Crystal  Symmetry  Functional  Remark  Magnetic moment [μB/formula unit]
GaZnCoPt  F-43m  MS-PBEl  not the ground state  1.32
MnFeSSe  R3m  vdW-DF  another spin order may be lower  5.00
Mo2W3Ta2As2  I4/mmm  r²SCAN+rVV10  -  0.00
Sr2HgN  P-3m1  r²SCAN+rVV10  -  0.00
Cu2ThGe2  I4/mmm  r²SCAN  -  0.00
Al3Mn2Si2  Cm  HSE06  other calculations of this phase find no net moment  0.81
Zn2SnSeS3  Cm  HSE06  -  0.00
Hg2Ni2OF6  Fd-3m  r²SCAN+U  -  0.00